Calculated properties

Compound, Symmetry, System, Theory, Remark, Formation enthalpy [eV]
triclinic YAg9Bi2, P-1, "neutral missing Ag atom (site 3 of 3), 36-atom cell, from the pure elements", r2SCAN+SOC, doubtful: it includes the strain energy of another functional's geometry, 0.52
La8Ir3Te4Se, R-3m, "neutral La vacancy (next to 3 Ir and 3 Te), 32-atom cell, from the pure elements", r2SCAN, -, 4.25
Ti3Pt5, P4/mmm, "neutral Pt vacancy (next to 2 Pt and 8 Ti), 32-atom cell, Pt-rich", r2SCAN, -, 2.50
tetragonal Ca2Au4AgGa3, P-4m2, "neutral missing Ga atom (8-fold site), 30-atom cell, from the pure elements", HSE06, doubtful: it includes the strain energy of another functional's geometry, 1.13